Calculated properties

Task: estimate the r²SCAN result for Au3ZnSb2 (I4/mmm).
Answer: interband ε2 (0.5 eV) 95, interband ε2 (0.75 eV) 48, interband ε2 (1 eV) 34, interband ε2 (1.25 eV) 31, interband ε2 (1.5 eV) 31 and interband ε2 (2 eV) 16

Task: estimate the r²SCAN+rVV10 and r²SCAN result for beta-K2Hg3Ge2S8.
Answer: strongest infrared line 311 cm-1, strongest infrared line's intensity 523 km/mol, total infrared intensity 3705 km/mol and highest polar longitudinal frequency 428 cm-1

Task: estimate the r²SCAN+DMFT at 600 K with a fixed double counting result for niobium sulfide (Nb2S3) (#11).
Answer: magnetic ions' share of the states at the poorer edge of the gap by DMFT, taken as 0 if there is no gap or a wide band sets it 0.00 %

Task: estimate the r²SCAN+rVV10 result for Ga2SbOCl7 (#11).
Answer: quadrupole coupling size (Sb) 422 MHz, highest NQR line (Sb) 118 MHz, field gradient Vzz (O) -9.91 ×10²¹ V/m², field gradient's asymmetry (O) 0.30, quadrupole coupling size (O) 6.13 MHz and highest NQR line (O) 1.81 MHz

Q: What does HSE06 give for titanium molybdenum silicide (Ti2MoSi) (#40)?
A: The calculated band gap is 0.00 eV.

Task: estimate the PBEsol result for LuCoIrGe2 (I-4m2) (-0.75% biaxial strain in the (001) plane).
Answer: lowest optical phonon at the zone centre (negative if imaginary) 94.95 cm⁻¹

Task: estimate the r²SCAN result for intermetallic Zr5Ru4Pt (#123).
Answer: mean Bader charge (Zr) 1.58 e, mean Bader charge (Ru) -1.55 e and mean Bader charge (Pt) -1.68 e

Task: estimate the r²SCAN result for nickel gallium sulfide (Ni2GaS3) (#62).
Answer: shear modulus 31 GPa and Young's modulus 82 GPa

Q: What does rVV10 give for BrF5 (#36) (external pressure of 3 GPa)?
A: The volume is 13.2 Å³/atom.

Q: What does r²SCAN give for SrYMg4 (F-43m)?
A: The elastic constant (C11) is 56.7 GPa, the elastic constant (C12) is 24.6 GPa and the elastic constant (C44) is 28.4 GPa.

Q: What does r²SCAN+SOC give for electrons in Cu2SiSe3 (#36) (remark: The undoped crystal's own electrons and holes change the coefficient by 10 μV/K or more up to 10¹⁸ per cm³ at 900 K, and the second set's often at heavier doping and lower temperature too. Those values hang on the gap, and on giving electrons and holes the same relaxation time. r2SCAN usually makes a gap too narrow. HSE06 gives these bands a gap of 1.68 eV)?
A: The Seebeck coefficient at 600 K (doping 1e+18 per cm³) is -496 μV/K, the Seebeck coefficient at 600 K (doping 1e+19 per cm³) is -318 μV/K, the Seebeck coefficient at 600 K (doping 1e+20 per cm³) is -191 μV/K and the Seebeck coefficient at 600 K (doping 1e+21 per cm³) is -74 μV/K.

Task: estimate the HSE06 result for LiV2Br6 (P-31m).
Answer: calculated least direct gap 1.04 eV

Q: What does r²SCAN with HSE06 band edges give for a calcium dopant on a cesium site (Ca_Cs) in β-Cs2I4O11 (4e (0.12, 0.25, 0.06), μi from equilibrium with the host's decomposition phases)?
A: The formation energy with Fermi level at valence band top (charge +1) is 0.22 eV, the formation energy with Fermi level at valence band top (charge 0) is 3.40 eV and the formation energy with Fermi level at valence band top (charge -1) is 5.66 eV.

Q: What does HSE06 give for lithium cerium neptunium selenide (Li3Ce2NpSe6) (#12)?
A: The calculated band gap is 2.04 eV.

Task: estimate the r²SCAN result for the (010) face of manganese cobalt germanide (Mn2Co3Ge) (#65).
Answer: surface energy 1.70 J/m2

Task: estimate the r²SCAN result for SrBiBS4 (P21/m).
Answer: nearest neighbours (B–S) 1.91 Å, nearest neighbours (Bi–S) 2.70 Å and nearest neighbours (Sr–S) 3.00 Å

Q: What does HSE06 give for CsBSe3 (#9)?
A: The calculated least direct gap is 2.77 eV and the calculated band gap with spin-orbit coupling is 2.61 eV.

Q: What does r²SCAN+rVV10 give for Li6Ba2Mg (C2/m)?
A: The density is 2.04 g/cm³, the energy above competing phases is 26 meV/atom, the cohesive energy is 1.77 eV/atom and the states at Fermi level is 0.59 per eV per atom.

Task: estimate the r²SCAN+rVV10 result for the (100) face of barium scandium antimonide (BaScSb2) (#14).
Answer: work function 3.86 eV

Q: What does r²SCAN give for barium zirconium niobium oxide (BaZrNb2O8) (#164)?
A: The mean Bader charge (Ba) is 1.67 e, the mean Bader charge (Zr) is 2.75 e, the mean Bader charge (Nb) is 2.71 e and the mean Bader charge (O) is -1.23 e.

Q: What does r²SCAN+rVV10 give for strontium calcium sulfide (Sr5CaS6) (#12)?
A: The energy above hull is 10 meV/atom, the cohesive energy is 5.01 eV/atom and the density is 3.50 g/cm³.

Task: estimate the r²SCAN result for rubidium yttrium neptunium oxide (Rb3Y3NpO8) (#166).
Answer: mean electron effective mass 14.00 m_e

Task: estimate the r²SCAN result for yttrium rhodium iridium germanide (Y2RhIr3Ge4) (#115).
Answer: formation energy -0.86 eV/atom

Task: estimate the LDA result for titanium manganese sulfide (TiMn2S6) (#12).
Answer: calculated band gap 0.00 eV

Task: estimate the r²SCAN+rVV10 result for cesium magnesium indium chloride (CsMg2In2Cl7) (#155).
Answer: calculated least direct gap 3.83 eV

Task: estimate the r²SCAN with HSE06 band edges result for a magnesium-on-germanium antisite (Mg_Ge) in MgGeN2 (#122) (remark: further charges may be stable).
Answer: zero phonon line (electron capture at charge -1) 2.13 eV, relaxation energy (electron capture at charge -1) 0.58 eV, mean phonon energy (electron capture at charge -1) 67 meV, lower bound on the Huang Rhys factor (electron capture at charge -1) 8.7, classical barrier to nonradiative capture (electron capture at charge -1) 1.03 eV and emission peak if radiative (electron capture at charge -1) 1.55 eV

Task: estimate the MS-PBEl result for intermetallic Mg2NiAl (#194) (under uniaxial strain of +1.5% in the [1-100] direction).
Answer: density of states within about 0.2 eV of the Fermi level 0.347 states/eV per atom

Q: What does r²SCAN give for intermetallic Mg6NiAg5 (#71)?
A: The bulk modulus is 74 GPa.

Task: estimate the r²SCAN result for TaNbSn4 (I4/mcm).
Answer: lattice constant a 6.903 Å and lattice constant c 11.40 Å

Q: What does r²SCAN+rVV10 give for Na3InPu3Se8 (R-3m)?
A: The states at Fermi level with spin-orbit coupling is 0.76 per eV per atom.

Q: What does r²SCAN+U give for LaMgCrSnO6 (#7)?
A: The bulk modulus is 180 GPa.

Q: What does r²SCAN, harmonic give for manganese cobalt boride (Mn2CoB2) (#65)?
A: The top of the phonon spectrum by r2SCAN is 844 cm⁻¹, the lowest phonon among the waves that double the cell (negative if imaginary) by r2SCAN is 140 cm⁻¹, the ratio of the lowest phonon gap's upper edge to its lower (1 if there is no gap) by r2SCAN is 1.49 and the harmonic heat capacity per volume at 298 K by r2SCAN is 3.369 MJ/(m³·K).